Simulation summary

Task: estimate the PET-MAD-S 1.6 (machine-learned potential) result for hexagonal cadmium(II) telluride.
Answer: conventional cell volume (4 atoms) 140.9 Å³

Q: What does LDA give for tantalum disulphide in No. 166?
A: The volume of the unit cell (hexagonal axes, Z = 3) is 166.7 Å³ and the volume per atom is 18.53 Å³.

Q: What does PBEsol give for Ti2GeSiO8 in No. 82?
A: The unit-cell volume (24 atoms) is 218.5 Å³.

Q: What does optB88-vdW give for WMo3Te8 in No. 44?
A: The volume of the unit cell is 652.5 Å³ and the number of atoms in the cell is 24.

Task: estimate the r2SCAN result for AgSc(SeO3)2 in Pnma.
Answer: unit cell volume (Z = 4) 574.0 Å³

Task: estimate the CHGNet 0.3.0 (machine-learned potential) result for vanadium(III) nitride in No. 194.
Answer: unit cell volume 34.67 Å³ and number of atoms in the cell 4

Q: What does MACE-MPA-0 (machine-learned potential) give for Ni2CuAl4 in No. 166?
A: The cell volume V (hexagonal axes) is 321.5 Å³, the number of formula units Z is 3 and the volume per atom is 15.31 Å³.

Q: What does r2SCAN give for magnesium ditantalate in No. 12?
A: The unit cell volume (Z = 2) is 222.8 Å³ and the volume per atom is 12.38 Å³.